Simulation summary

DFT-PBEsol predicts that YCu (space group R-3m) has a DOS near E_F (about ±0.4 eV) of 0.701 states/eV per atom, a G_Hill of 38.94 GPa, an E_Hill of 100.1 GPa, a single-crystal elastic constant C11 of 130.7 GPa, a single-crystal elastic constant C12 of 52.85 GPa and a single-crystal elastic constant C13 of 50.44 GPa.
DFT-PBEsol predicts that ScSbGa2YN5 (space group Imm2) has a DOS near E_F (about ±0.4 eV) of 0.195 states/eV per atom.
DFT-PBE gives SrPb3 (space group Pm-3m) (remark: doubtful) a DOS near E_F (about ±0.4 eV) of 0.488 states/eV per atom.
DFT-PBEsol predicts that a neutral Ni vacancy in δ-Al3Ni2 (space group P-3m1) (30-atom cell) has a DOS near E_F (about ±0.4 eV) of 0.321 states/eV per atom.
DFT-PBEsol gives Na (space group Im-3m) (started as I-43d) a DOS near E_F (about ±0.4 eV) of 0.456 states/eV per atom and an E − E_bcc of -0.01 meV per atom.
DFT-PBEsol predicts that MoV3Se8 (space group C2/m) ((001) biaxial strain, ε_∥ = -2.4%, ε_⊥ = 0) has a DOS near E_F (about ±0.4 eV) of 0.613 states/eV per atom, a near-E_F spin polarization of -0.61 %, a largest local magnetic moment (spin contribution) of 0.976 Bohr magnetons, a strain energy E_s of 14.81 meV per atom and a mean biaxial stress (tension positive) of -5.498 GPa.
DFT-PBEsol gives Ca3TlCd2 (space group P-3m1) a DOS near E_F (about ±0.4 eV) of 0.538 states/eV per atom, a Γ-point frequency of the computational cell's topmost phonon branch of 171.4 cm⁻¹ and a CaTl–CaCd mixing energy (Pm-3m endmembers as reference) of -10.27 meV per atom.
AM05 predicts that Zr2N (space group P4_2/mnm) has a DOS near E_F (about ±0.4 eV) of 0.503 states/eV per atom.
DFT (LDA) gives alpha-Ti (space group P63/mmc) a DOS near E_F (about ±0.4 eV) of 1.220 states/eV per atom.
DFT-PBEsol gives MgPbS2 (space group P4/mmm) a DOS near E_F (about ±0.4 eV) of 0.035 states/eV per atom, a G_Hill of 37.42 GPa, an E_Hill of 94.17 GPa, a Γ-point frequency of the computational cell's topmost phonon branch of 209.6 cm⁻¹, a Poisson's ratio ν_H in the Hill approximation of 0.258 and an aggregate compressional wave velocity V_P of 4.560 km/s.
DFT-PBEsol predicts that ordered Ba0.875Sr0.125 (space group Fm-3m) has a DOS near E_F (about ±0.4 eV) of 1.662 states/eV per atom, a G_Hill of 4.29 GPa, an E_Hill of 11.04 GPa, a single-crystal elastic constant C11 of 9.83 GPa, a single-crystal elastic constant C12 of 8.08 GPa and a single-crystal elastic constant C44 of 10.47 GPa.
rVV10 predicts that MoWC2 (space group Pmm2) (1 + 1 superlattice) has a DOS near E_F (about ±0.4 eV) of 0.184 states/eV per atom, an isotropically averaged Drude plasma energy of 3.671 eV and a direction-averaged ρλ of 20.33 10⁻¹⁶ Ω m².
DFT-PBE gives HfZrTi2Nb2N6 (space group P3m1) (+2.4% biaxial strain in the (0001) plane) a DOS near E_F (about ±0.4 eV) of 0.406 states/eV per atom.
DFT (LDA) predicts that NiAs-type SnCu (space group P6_3/mmc) has a DOS near E_F (about ±0.4 eV) of 0.366 states/eV per atom.
DFT-r2SCAN gives NbMo (space group Pm-3m) a DOS near E_F (about ±0.4 eV) of 0.631 states/eV per atom.
DFT-PBEsol predicts that Li2Ni3SbO8 (space group R-3m) has a DOS near E_F (about ±0.4 eV) of 0.402 states/eV per atom, a near-E_F spin polarization of 87.47 % and a largest local magnetic moment (spin contribution) of 0.731 Bohr magnetons.
DFT (LDA) gives the As_Ge defect in ordered Sn0.5Ge0.5 (space group P6_3mc) (1 of 18 replaced) (remark: doubtful) a DOS near E_F (about ±0.4 eV) of 0.138 states/eV per atom.
WC predicts that L12 LaSn3 (space group Pm-3m) has a DOS near E_F (about ±0.4 eV) of 0.556 states/eV per atom.
AM05 gives ordered Hf0.5Zr1.5NbN3 (space group P-6m2) a DOS near E_F (about ±0.4 eV) of 0.355 states/eV per atom.
AM05 gives Sc4Cu3Au (space group Im-3m) a DOS near E_F (about ±0.4 eV) of 0.810 states/eV per atom.
DFT-PBEsol gives PtInAl (space group I-4m2) (with +3.6% equibiaxial strain applied parallel to (001)) a DOS near E_F (about ±0.4 eV) of 0.392 states/eV per atom.
DFT-PBEsol gives face-centered cubic elemental ruthenium a DOS near E_F (about ±0.4 eV) of 1.059 states/eV per atom, a G_Hill of 205.3 GPa, an E_Hill of 513.3 GPa, a single-crystal elastic constant C11 of 519.7 GPa, a single-crystal elastic constant C12 of 254.1 GPa and a single-crystal elastic constant C44 of 274.9 GPa. Measurements on Ru (P63/mmc) find a Young's modulus of 411.88 GPa. Measurements on Ru (hcp, P63/mmc) find a shear modulus of 173 GPa (298 K, annealed).
DFT-PBEsol gives the Mn_Zr defect in ZrTiCoSi2 (space group I-4m2) (1 of 5 replaced) a DOS near E_F (about ±0.4 eV) of 0.803 states/eV per atom, a near-E_F spin polarization of 11.86 %, a total magnetic moment per cell of 8.084 Bohr magnetons and a largest local magnetic moment (spin contribution) of 3.767 Bohr magnetons.
BLYP gives Sc3RhAu2 (space group P-3m1) a DOS near E_F (about ±0.4 eV) of 0.707 states/eV per atom.
DFT (LDA) predicts that Y4PS3 (space group Pm-3m) has a DOS near E_F (about ±0.4 eV) of 0.349 states/eV per atom, a G_Hill of 62.19 GPa, an E_Hill of 156.6 GPa, a Γ-point frequency of the computational cell's topmost phonon branch of 323.1 cm⁻¹, a Poisson's ratio ν_H in the Hill approximation of 0.259 and an aggregate compressional wave velocity V_P of 6.209 km/s.
DFT-PBE gives rock-salt HfN (space group Fm-3m) a DOS near E_F (about ±0.4 eV) of 0.315 states/eV per atom.
DFT-PBEsol predicts that ordered NiGe0.5Si0.5 (space group P2_1) has a DOS near E_F (about ±0.4 eV) of 0.443 states/eV per atom.
DFT-PBEsol predicts that the B_Sn defect in MgSnSb2 (space group R3m) (1 of 7 replaced) has a DOS near E_F (about ±0.4 eV) of 0.309 states/eV per atom.
DFT (LDA) gives Cl substituting for N (next to 3 Ti and 3 V) in ZrTiVN3 (space group P3m1) (16.7% Cl) a DOS near E_F (about ±0.4 eV) of 0.531 states/eV per atom.
PW91 predicts that FeAg3 (space group Pm-3m) (remark: not the ground state) has a DOS near E_F (about ±0.4 eV) of 1.139 states/eV per atom, a near-E_F spin polarization of -76.45 % and a largest local magnetic moment (spin contribution) of 2.836 Bohr magnetons.
DFT-PBEsol gives TaW6Mo (space group P2/m) a DOS near E_F (about ±0.4 eV) of 0.436 states/eV per atom.
PBE+D3(BJ) gives the Sb_Se defect (next to 1 Mo and 2 W) in TaWMo2Se8 (space group Pmm2) (1 of 16 replaced) (remark: doubtful) a DOS near E_F (about ±0.4 eV) of 0.395 states/eV per atom.